Computed values

Within MS2, YLiTe2 (P3m1, trigonal) is found to have a unit cell volume (Z = 1) of 124.3 Å³.
Within PET-OMat-S (machine-learned potential), GaInZn2MgO6 (Pm, monoclinic) is found to have a volume of the conventional unit cell of 272.0 Å³ and a number of atoms in the cell of 22.
Within PET-OMat-S (machine-learned potential), NbWAl6 (P4/mmm) is found to have a unit cell volume of 124.7 Å³, a number of atoms in the cell of 8 and a volume per atom of 15.59 Å³.
Au4CsRbAsP (F222, orthorhombic) was studied in r2SCAN+rVV10, where its unit cell volume equals 1044 Å³, its number of formula units Z equals 4 and its volume per atom equals 32.64 Å³.
Within vdW-DF, PbTa3C (Cmcm, orthorhombic) is found to have a unit-cell volume (Z = 4) of 361.5 Å³.
Within r²SCAN, ZnMnS2 (P3m1) is found to have a cell volume of 82.08 Å³, a number of atoms in the cell of 4 and a volume per atom of 20.52 Å³.
Within r2SCAN+rVV10, CsC2N3 (P1, triclinic) is found to have a unit cell volume (12 atoms) of 218.8 Å³.
Al3Ru2Mg (P4/mmm, tetragonal) was studied in PBEsol, where its unit cell volume equals 87.96 Å³ and its number of atoms in the cell equals 6.